Computed values

orthorhombic Na₅LiS₃ (Imm2) / GGA-PBEsol / average distance from Na to its 4 nearest neighbors: 2.786 Å